Mn2SrO4 in Pbcm by r2SCAN+U shifted to the HSE06 gap → refractive index n along [100] at λ = 589 nm 2.10, index of refraction along b at a wavelength of 589 nm 2.20, real part of the refractive index for E ∥ c at 589 nm 2.25